NdNiGa2 (Cmmm) by r²SCAN+rVV10 → crystal density 7.62 g/cm³, decomposition energy ΔE_d (compound minus competing phases) -18 meV per atom, total DOS at the Fermi energy 0.55 per eV per atom
zinc-blende GeSi, native Si interstitial by r²SCAN with HSE06 band edges → zero-phonon line for hole capture in charge state +1 0.58 eV, relaxation energy E_rel (hole capture, initial charge +1) 0.07 eV, PL peak position for radiative hole capture by the +1 charge state 0.51 eV, photoluminescence linewidth at 300 K for recombination of a valence-band hole with the defect in charge state +1 0.14 eV
NiCoLa₂ (R3m) by r²SCAN+rVV10 → average QTAIM charge of La 0.87 e, average QTAIM charge of Co -0.83 e, average QTAIM charge of Ni -0.90 e
K₃ICl₂ (P3̄m1) by r²SCAN+rVV10 → in-plane (ab) electron effective mass 0.45 m_0, m_e* along c 0.39 m_0
C₂H₂Cs₂N₁₀ (P2₁2₁2₁) by r²SCAN+rVV10 → m_e* along c 4.3 m_0, conduction-band effective mass along a 7.1 m_0, electron mass parallel to the b-axis 11 m_0
In₂CuAgS₄ (I4̄) by r2SCAN meta-GGA → ratio of bulk modulus to shear modulus 3.28, longitudinal wave speed c_L 4.41 km s⁻¹, transverse sound velocity 2.05 km s⁻¹, Debye velocity 2.31 km s⁻¹, θ_D 243 K, κ_ph,min 0.59 W/(m·K)
YSc2Ir3 (P4/mmm) by r2SCAN meta-GGA → nearest-neighbour Sc–Ir distance 2.77 Å, nearest-neighbour Y–Ir distance 2.96 Å
amorphous SiO₂, substitutional Nb impurity at the Si site, mean of the individual site values by HSE06 hybrid DFT (remark: this method failed its lab check; a learned potential made the glass; HSE06 spreads holes too much in silica) → (+1/0) donor level above the valence band 4.22 eV, (+1/0) donor level below the conduction band 3.28 eV, (0/-1) acceptor level above the valence band 6.35 eV, (0/-1) acceptor level below the conduction band 1.14 eV
Ga₂AlCo₂Ir (I4mm) by SevenNet-l3i5 (machine-learned potential) → polycrystalline transverse sound velocity 2.328 km s⁻¹, Debye temperature from elastic wave velocities 335.8 K
AgBaF₆ (P1̄) by r2SCAN meta-GGA → C24 3.8 GPa, C25 6.5 GPa, C26 0.5 GPa, C34 9.6 GPa, C35 4.0 GPa, C36 5.2 GPa
film of cubic FeRh(110) on cubic PbSe(110) by r²SCAN+rVV10 → shortest distance across the interface 2.42 Å
Ga3InNAs3 (Pmm2) by DFT (PBEsol) → polycrystalline transverse sound velocity 2.609 km s⁻¹, Debye temperature from elastic wave velocities 316.6 K